DFT results

compound  space group  method  remark  ΔE_mix vs. P1 Rb2Sb2SSe3 and P1 Rb2Sb2STe3 [meV per atom]
ordered RbSbS0.5TeSe0.5  P1  r2SCAN+D3(BJ)  doubtful: it includes the strain energy of another functional's geometry  13.91